We ran r²SCAN on Yb3Co (#62) and found that its unit cell volume is 415.2 Å³, its number of atoms in the cell is 16 and its volume per atom is 25.95 Å³.